| formula | symmetry | theory | result |
|---|---|---|---|
| GaAl2P3 | C2221 | DFT-PBEsol | unit cell volume 488.4 Å³; number of atoms in the cell 24 |
| RhIr3 | Cmmm | DFT-r2SCAN | conventional cell volume 112.6 Å³; number of formula units Z 2; volume per atom 14.07 Å³ |